First-principles data

| Crystal | Space group | System | Method | Result |
|---|---|---|---|---|
| C11H13ClN2O2 | P21 | O vacancy, site 2a at 0.41 0.95 0.15 | r²SCAN+rVV10 with HSE06 band edges | unpaired electrons (charge 0) 0.00; unpaired electrons (charge -1) 1 |
| tetragonal LaRhSbO | #129 | - | r2SCAN | elastic constant (C11) 159 GPa; elastic constant (C12) 65.6 GPa; elastic constant (C13) 67.6 GPa; elastic constant (C33) 91.2 GPa; elastic constant (C44) 46.9 GPa; elastic constant (C66) 48.7 GPa |